Calculated properties

compound  space group  method  ħω_p [eV]  √⟨v_F²⟩ [×10⁵ m/s]  ρλ [×10⁻¹⁶ Ω m²]  minimum unscreened plasma frequency [eV]  ωp,max [eV]  ρλ product along the best axis [×10⁻¹⁶ Ω m²]
intermetallic Sc5Ru2  C2/c  r2SCAN meta-GGA  1.81  1.76  29.2  1.46  2.05  23.4
yttrium nickel zinc boride (YNi3ZnB)  P6/mmm  r2SCAN meta-GGA  3.71  4.34  17.2  3.12  4.68  13.8
CaRh2Al2  P4/mbm  r2SCAN meta-GGA  4.50  6.90  17.3  4.45  4.60  15.6
IrAl3  P63/mmc  r2SCAN meta-GGA  3.45  5.52  27.6  3.37  3.60  19.7
intermetallic NiAuBi3  P2_1/m  r2SCAN+rVV10  4.35  6.50  17.7  3.81  5.08  12.9
intermetallic Au4Sn  C2/m  r2SCAN meta-GGA  6.47  10.5  13.0  6.20  6.90  11.2
Mg3Pd2Ga2  R-3m  r2SCAN meta-GGA  6.27  10.4  13.5  2.65  7.45  9.70
niobium chromium gallium carbide (NbCrGaC)  P-3m1  r2SCAN meta-GGA  2.93  3.42  20.8  1.02  3.51  14.5
Zr6Rh2N  C2/m  r2SCAN meta-GGA  2.92  2.68  16.7  2.62  3.38  13.4
Cr3NiIr4  I4/mmm  r2SCAN meta-GGA  4.08  2.91  9.63  2.35  4.71  7.46
Ni6SiTe2  I4mm  r2SCAN meta-GGA  3.72  3.73  14.4  2.22  4.27  10.9
intermetallic Ca5LaTl6  Cmmm  r2SCAN meta-GGA  4.75  7.15  16.4  3.92  5.23  13.9
intermetallic Fe5Co4  I4/mmm  r2SCAN meta-GGA  6.70  6.73  9.34  6.67  6.75  8.42
LaPd3In2  Pnma  r2SCAN meta-GGA  3.18  4.36  23.1  2.29  4.18  14.0
Y3Ir7Zn2  R-3m  r2SCAN meta-GGA  2.33  2.37  23.2  1.87  2.52  19.3
intermetallic ZrMnAl5  P4/mmm  r2SCAN meta-GGA  2.81  4.12  27.7  2.27  3.67  17.3
intermetallic ScPt9In2  P4/mmm  r2SCAN meta-GGA  3.94  3.56  12.4  3.47  4.15  11.2
intermetallic Mg2In3Sn4  C2/m  r2SCAN meta-GGA  5.18  8.98  17.6  3.46  6.59  11.6
intermetallic La3IrGa  P-1  r2SCAN meta-GGA  2.21  2.71  29.5  1.80  2.51  23.3
barium gadolinium palladium oxide (Ba4GdPd3O12)  C2/m  r2SCAN meta-GGA  0.67  0.85  101  0.53  0.81  69.7
scandium zirconium palladium telluride (Sc3Zr3PdTe2)  P-62m  r2SCAN meta-GGA  3.03  3.36  18.2  1.93  4.49  8.28
intermetallic YScMg2Ag4  R-3m  r2SCAN meta-GGA  4.94  5.45  11.9  4.81  5.00  11.4
Ti3Ni2Al3  P-62m  r2SCAN meta-GGA  2.90  2.49  16.7  2.21  3.94  10.7
intermetallic BaAg2InSn  Imm2  r2SCAN meta-GGA  4.09  6.03  21.9  3.46  4.46  20.6